DFT results

We ran r²SCAN+rVV10 on monoclinic Zr<sub>4</sub>GeTe<sub>5</sub> in C2/m and found that its unit cell volume (20 atoms) is 550.2 Å³.
When Sc6In2O in Fm-3m is calculated with r²SCAN, the unit cell volume is 726.1 Å³ and the number of atoms in the cell is 36.
We ran vdW-DF-cx on hexagonal Rh<sub>3</sub>Te<sub>4</sub> in P6<sub>3</sub>/mmc and found that its unit cell volume (Z = 2) is 302.5 Å³.
We ran r²SCAN on tetragonal Ti<sub>4</sub>CoAg in P4/mmm and found that its unit cell volume (6 atoms) is 94.56 Å³.